Crystal; Space group; System; Method; Remark; Result
BaAc2O4 (barium actinium oxide); I-42d; -; HSE; -; calculated band gap 5.03 eV
PdO (palladium oxide); Fm-3m; -; r2SCAN linear response, Monte Carlo; -; Néel temperature by linear response 763 K
Hf7O10F8; P2_1/m; -; HSE06, of the electrons alone, at long wavelengths; -; "refractive index 1.786; birefringence 0.256"
LiAg7 intermetallic; Fm-3m; -; GGA-PBEsol; without LO-TO splitting; highest zone-center phonon 291 cm-1
rhombohedral potassium niobate; R3m; at 6 GPa; r2SCAN+rVV10; doubtful; hole mass (harmonic mean over directions) 1.431 m_e
BaMgSi (barium magnesium silicide); P4/nmm; -; r²SCAN; -; formation energy -0.48 eV/atom
BiSbSeTe2; C2/m; sheet, 1 layer; PET-OMat-S+D3(BJ) (machine-learned potential); -; cleavage energy 0.39 J/m2
LiNb3I8; P3m1; -; r2SCAN+D4; -; "largest atomic moment 0.80 μB; magnetisation 0.00 T; lead of parallel spins over the best other order -55 meV per magnetic atom"
orthorhombic silver(II) fluoride; -; sheet, 1L nanosheet; r2SCAN+D3(BJ); -; cleavage energy 0.69 J/m2
TiNb intermetallic; Pm-3m; -; GGA-PBE; -; bulk modulus 136 GPa
Ba2AcNbO6 (barium actinium niobium oxide); R-3; -; r²SCAN; -; magnetic moment 0.00 μB/atom
BaMgMnBi2 intermetallic; I-4m2; -; r2SCAN with spin-orbit coupling, self-consistent; -; "self-consistent anisotropy constant K in r2SCAN 0.38 MJ/m³; self-consistent anisotropy energy per magnetic atom in r2SCAN 0.371 meV"